DFT results

## amorphous NbTiBiZrOx (Nb:Ti:Bi:Zr = 72:12:9:7)
DFT-r2SCAN results
remark: a learned potential made the glass
static dielectric constant: 22.935

## FeSO3 (R-3), at 600 K
r2SCAN+U results
median free path (heat carriers): 9.0 nm
median speed (heat carriers): 2.9 km/s
median lifetime (heat carriers): 2.5 ps

## Co0.75Sc0.25Pt3 (Pm-3m), randomly mixed alloy
DFT-r2SCAN results
mixing energy: 16.7 meV/atom
interaction parameter: 0.356 eV per shared site
net spin moment: 0.57 μB/atom
density: 17.93 g/cm³
volume above Vegard's law: 0.2 %

## NaBaLaH6 (P3)
DFT-HSE06 results
calculated least direct gap: 4.14 eV
calculated band gap with spin-orbit coupling: 3.52 eV
calculated least direct gap with spin-orbit coupling: 4.03 eV

## AlW3O8 (P-1)
r2SCAN+U and PBEsol+U results
strongest infrared line: 553 cm-1
strongest infrared line's intensity: 1956 km/mol
total infrared intensity: 14836 km/mol
highest polar longitudinal frequency: 837 cm-1

## Sc2GaAl (Pmma)
DFT (LDA) results
calculated band gap: 0.00 eV

## BaCu3Rh4O12 (Im-3)
r2SCAN+U results
absorption of a small sphere in water (400 to 700 nm): 13 μm²/μm³
absorption of a small sphere in water (700 to 1350 nm): 5.6 μm²/μm³

## ordered Sr0.5Ca0.5Ag (P4/mmm)
DFT-r2SCAN results
resistivity times mean free path along worst axis: 11.7 ×10⁻¹⁶ Ω m²

## alpha-aluminum oxide, molybdenum-for-aluminum substitution
DFT-HSE06 results
zero phonon line (electron capture at charge +1): 4.66 eV
relaxation energy (electron capture at charge +1): 1.12 eV
mean phonon energy (electron capture at charge +1): 99 meV
lower bound on the Huang Rhys factor (electron capture at charge +1): 11.4
classical barrier to nonradiative capture (electron capture at charge +1): 2.79 eV
emission peak if radiative (electron capture at charge +1): 3.54 eV

## C5H4Cl2Cu3N3 (P2_1/m)
r2SCAN+rVV10 results
mean Bader charge (Cu): 0.67 e
mean Bader charge (C): 0.56 e
mean Bader charge (N): -1.34 e
mean Bader charge (H): 0.13 e
mean Bader charge (Cl): -0.65 e

## Ba2Sr7 (P-3m1)
DFT-r2SCAN results
volume: 58.5 Å³/atom

## Cs2MgH4 (I4/mmm), uniaxial ε_[100] = +1.6%, ε_⊥ = 0
DFT-r2SCAN results
lowest optical phonon at the zone centre (negative if imaginary): 60.43 cm⁻¹

## Ti2Ta4W (P-1)
DFT-r2SCAN results
volume: 17.4 Å³/atom

## V3Al (Cmcm)
DFT-r2SCAN results
volume: 13.7 Å³/atom

## K2BaCd2Se4 (C2/m)
DFT-PBEsol results
bulk modulus: 17 GPa

## gold oxychloride (R-3)
DFT-r2SCAN results
shear modulus: 19 GPa
Young's modulus: 51 GPa

## Rb2Sn(IO3)6 (R-3)
DFT-r2SCAN results
calculated least direct gap: 3.86 eV
calculated band gap with spin-orbit coupling: 3.66 eV

## Al2PAs (Pmc21)
DFT-r2SCAN results
lowest optical phonon at the zone centre (negative if imaginary): 80.09 cm⁻¹
mean lattice thermal conductivity at 300 K: 48.98 W/(m K)
mean lattice thermal conductivity at 300 K with a single isotope of each element: 48.98 W/(m K)

## Tl2MnSnSe4 (I-42m)
MACE-MPA-0 (machine-learned potential) results
volume: 29.4 Å³/atom

## ZrNi2Ga2 (P4/nmm)
DFT-r2SCAN results
width of hyperbolic range: 0.00 eV
mean interband ε2 from 800 to 2500 nm: 39

## Al7BN8 (Cm), Sb on Al's site, site 4b at 0.34 0.24 0.17
r2SCAN with HSE06 band edges results
emission width at 300 K (hole capture at charge +1): 0.72 eV

## KPaI6 (C2/m)
DFT-HSE06 results
calculated least direct gap: 2.48 eV
calculated band gap with spin-orbit coupling: 2.24 eV
calculated least direct gap with spin-orbit coupling: 2.24 eV

## Nb4Co4Ga2BiSb (I-4)
DFT-r2SCAN results
lowest optical phonon at the zone centre (negative if imaginary): 95.09 cm⁻¹

## SrSn(PO4)2 (C2/c), mobile electrons
HSE06+SOC results
highest power factor over relaxation time (300 K): 3.3 ×10¹⁰ W/(m K² s)
highest power factor over relaxation time (600 K): 8.7 ×10¹⁰ W/(m K² s)
highest power factor over relaxation time (900 K): 15 ×10¹⁰ W/(m K² s)